Task: estimate the DFT (r2SCAN) result for AgYSeTe in C2/m.
Answer: conventional cell volume (Z = 4) 436.9 Å³

Task: estimate the hybrid DFT (HSE06) result for ZnSiN$_2$ in Pmc2$_1$.
Answer: unit cell volume 82.16 Å³ and number of formula units Z 2

Q: What does DFT (PBEsol) give for ordered Ga$_{0.25}$Al$_{0.75}$As in P$\bar{4}$m2?
A: The conventional cell volume is 183.0 Å³ and the number of atoms in the cell is 8.

Q: What does PET-OMat-S (machine-learned potential) give for ZnFeTa$_4$ in P4/mcc?
A: The unit cell volume (12 atoms) is 196.3 Å³.

Task: estimate the DFT (r2SCAN) result for PaRa$_2$TlO$_6$ in R$\bar{3}$.
Answer: cell volume (hexagonal axes) 516.3 Å³ and number of atoms in the cell 30

Task: estimate the DFT (r2SCAN) result for Hf4GePN2 in P-6m2.
Answer: cell volume 119.3 Å³, number of formula units Z 1 and volume per atom 14.91 Å³

Task: estimate the DFT (r2SCAN) result for Mo$_2$O$_3$ in P4/mbm.
Answer: cell volume (Z = 4) 267.8 Å³

Q: What does DFT (PBEsol) give for MoZnBa$_2$O$_6$ in Fm$\bar{3}$m?
A: The cell volume (Z = 4) is 524.6 Å³.

Task: estimate the optB86b-vdW result for NiTi in P4/nmm.
Answer: unit cell volume 53.51 Å³ and number of atoms in the cell 4

Task: estimate the DFT (r2SCAN) result for YbPmS$_3$ in Cmcm.
Answer: cell volume V 461.4 Å³ and number of formula units Z 4

Task: estimate the HISS result for NiZr$_2$Hf in P4/mmm.
Answer: unit-cell volume (Z = 1) 77.87 Å³

Q: What does PW91 give for xenotime YPO$_4$ in I4$_1$/amd?
A: The unit cell volume (24 atoms) is 292.6 Å³.